* TiIr [P4/mmm]: GGA-PBEsol heat of formation -0.9 eV atom⁻¹
* Sn5Se5S [C2/m, no. 12]: r2SCAN+rVV10 heat of formation -0.4 eV atom⁻¹
* VAu5 [P2/m]: HSE heat of formation -0.1 eV atom⁻¹
* Mg2ZrZn4 [Immm, no. 71]: r²SCAN heat of formation -0.2 eV atom⁻¹
* Cd7ZnS7Se [R3m]: GGA-PBEsol heat of formation -0.6 eV atom⁻¹
* Hg3SiO2F6 [P-3m1]: r2SCAN+rVV10 heat of formation -2.1 eV atom⁻¹
* In2Al3P5 [I-4m2]: SCAN heat of formation -0.6 eV atom⁻¹
* KMgNpTe3 [P2_1/m, no. 11]: r2SCAN+rVV10 heat of formation -1.3 eV atom⁻¹
* Ir2PdLi3 [Cmmm, no. 65]: r²SCAN heat of formation 0.0 eV atom⁻¹
* Mg3Ga2O6 [R3m]: optPBE-vdW (remark: doubtful: it includes the strain energy of another functional's geometry) heat of formation -2.5 eV atom⁻¹
* C12H21NO2 [Cc]: r2SCAN+rVV10 heat of formation -0.2 eV atom⁻¹
* NbGaGe [Cmcm]: BEEF-vdW heat of formation -0.3 eV atom⁻¹
* YAgSn2S4 [P2/m, no. 10]: r2SCAN+rVV10+SOC heat of formation -1.0 eV atom⁻¹
* Ca6GaSi2 [Immm, no. 71]: r²SCAN heat of formation -0.4 eV atom⁻¹
* Cu2ZnSnSe2Te2 [Fmm2]: r²SCAN heat of formation -0.4 eV atom⁻¹
* Bi7O5F11 [C2]: B3LYP (remark: it relaxed far from the starting structure) heat of formation -2.1 eV atom⁻¹
* Ca3Mg2In [P-3m1, no. 164]: r²SCAN heat of formation -0.3 eV atom⁻¹
* Ba8Rh3O [R-3m]: r2SCAN+rVV10 heat of formation -0.6 eV atom⁻¹
* CeAu2Br6 [C2/c, no. 15]: r2SCAN+rVV10 heat of formation -1.0 eV atom⁻¹
* Sn3S4Te2 [P-3m1, no. 164]: HSE (remark: doubtful: it includes the strain energy of another functional's geometry) heat of formation -0.2 eV atom⁻¹
* In2GaAlSbP3 [Pm, no. 6]: PET-OMAD-S (machine-learned potential) heat of formation -0.3 eV atom⁻¹
* In5As2Sb3 [Cm, no. 8]: SevenNet-l3i5 (machine-learned potential) heat of formation -0.2 eV atom⁻¹
* Ce3NiGe2 [Pnma, no. 62]: r²SCAN heat of formation -0.8 eV atom⁻¹
* Li2SiS3 [Cmc2_1, no. 36]: GGA-PBEsol heat of formation -1.1 eV atom⁻¹
* Sn5S3Te2 [C2/m, no. 12]: r²SCAN heat of formation -0.3 eV atom⁻¹
* Pb2HgSeTe2 [Imm2, no. 44]: HSE heat of formation -0.3 eV atom⁻¹
* Ti2MoPt [P4/mmm, no. 123]: r2SCAN+SOC heat of formation -0.7 eV atom⁻¹
* Ca3Ga3TaSi2O14 [P321]: r2SCAN+D3 heat of formation -2.9 eV atom⁻¹
* HgN3 [P2_1/c, no. 14]: r2SCAN+rVV10 heat of formation 0.5 eV atom⁻¹; vs experimental value: formation enthalpy = 593 kJ/mol for Hg2(N3)2
* NiIBr4 [C2/c, no. 15]: r2SCAN+U+rVV10 heat of formation -0.2 eV atom⁻¹
* BaCaTaNbO6 [F-43m, no. 216]: r²SCAN heat of formation -3.1 eV atom⁻¹
* A-site-ordered perovskite YV4Cu3O12: LDA (remark: doubtful: it includes the strain energy of another functional's geometry) heat of formation -2.4 eV atom⁻¹